Calculated properties

Compound & Space group & Functional & Result \\
\hline
trigonal Zn3Cd3SSe5 & P3m1 & HSE06 hybrid DFT & volume of the unit cell 305.3 Å³; number of atoms in the cell 12 \\
beta-Pt3Nb & - & PET-OMat (a learned potential that was trained on PBE), at its own relaxed structure and not DFT's & volume of the unit cell (16 atoms) 255.4 Å³ \\
Bi2SbS2 & C2/m & GGA-PBEsol & volume of the unit cell 536.3 Å³; number of atoms in the cell 20; volume per atom 26.82 Å³ \\
tetragonal SrPb2BaO4 & P4/mmm & HSE03 & volume of the unit cell 147.4 Å³; number of formula units Z 1 \\
Rh4Pd5 & I4/mmm & OFR2 & volume of the unit cell 254.7 Å³; number of formula units Z 2 \\
cubic spinel In2CdO4 & - & r2SCAN meta-GGA & volume of the unit cell (Z = 8) 778.9 Å³ \\
rhombohedral TaNaS3 & R3c & vdW-DF-cx & volume of the unit cell (hexagonal axes) 626.5 Å³; number of atoms in the cell 30 \\
Eu4PdPt3 & Pmm2 & r2SCAN meta-GGA & volume of the unit cell 194.8 Å³; number of formula units Z 1 \\
tetragonal TiNiLi2O4 & I-4m2 & r2SCAN meta-GGA & volume of the unit cell (Z = 2) 137.9 Å³ \\
orthorhombic GaIn3N2As2 & Amm2 & vdW-DF2 & volume of the unit cell 362.5 Å³; number of formula units Z 2 \\
orthorhombic In3ZnAg4La2 & Amm2 & GGA-PBEsol & volume of the unit cell 458.9 Å³; number of formula units Z 2 \\
tetragonal Zr2Nb2CN & P4mm & r2SCAN meta-GGA & volume of the unit cell (6 atoms) 90.94 Å³ \\
monoclinic ZrSi2 & P2_1/m & HSE06 hybrid DFT & volume of the unit cell 99.23 Å³; number of atoms in the cell 6 \\
trigonal Ba2CN2F2 & P-3m1 & r2SCAN meta-GGA & volume of the unit cell (7 atoms) 141.0 Å³ \\
tetragonal RuSnBa2O6 & P4/mmm & GGA-PBE & volume of the unit cell (10 atoms) 139.0 Å³ \\
tetragonal ZnPd3Li2 & P4/mmm & r2SCAN+SOC & volume of the unit cell (Z = 1) 79.71 Å³ \\